Simulation summary

MgLa2 in I4/mmm, #139 | DFT-r2SCAN | unit cell volume (Z = 2): 203.5 Å³
TiFe2Si in I4/mmm, #139 | DFT-r2SCAN | unit cell volume: 180.2 Å³ | number of atoms in the cell: 16
RuSi2 in Fm-3m, #225 | WC | unit cell volume: 182.2 Å³ | number of atoms in the cell: 12
GaCo2Ge2 in P-3m1, #164 | PET-OMat-S (machine-learned potential) | unit cell volume: 69.44 Å³ | number of atoms in the cell: 5 | volume per atom: 13.89 Å³
Zn3NiLa2Ge4 in P-4m2, #115 | DFT-r2SCAN | unit cell volume (Z = 1): 190.0 Å³
Zr2HfSi2 in P3m1, #156 | MACE-MPA-0 (machine-learned potential) | unit cell volume (Z = 2): 215.3 Å³
double perovskite OsNd2LiO6 | DFT-r2SCAN | unit cell volume (20 atoms): 242.6 Å³
Rh2CaGe2 in I4/mmm, #139 | DFT-r2SCAN | unit cell volume (Z = 2): 178.6 Å³ | volume per atom: 17.86 Å³
TlLi2AsS4 in I-42m, #121 | MACE-MPA-0 (machine-learned potential) | unit cell volume: 369.8 Å³ | number of formula units Z: 2
YScAl2N4 in P1 | MACE-MPA-0 (machine-learned potential) | unit cell volume: 182.0 Å³ | number of atoms in the cell: 16 | volume per atom: 11.37 Å³
Ag2Y3Sc in P4/mmm, #123 | SG4 | unit cell volume: 148.0 Å³ | number of atoms in the cell: 6
ZnCdCa3As2S2 in P2/m, #10 | r2SCAN+rVV10 | unit cell volume (Z = 2): 406.8 Å³